1. NbMo₂Se₄Te₂ [P3m1]: rev-vdW-DF2 volume of the unit cell (Z = 1) 207.6 Å³